Simulation summary

r2SCAN with HSE06 band edges run on LaAgOTe (P4/nmm), Vac_Te finished: no. of unpaired electrons for defect charge +2 = 0.00, no. of unpaired electrons for defect charge 0 = 0.00, no. of unpaired electrons for defect charge -1 = 1, no. of unpaired electrons for defect charge -2 = 0.00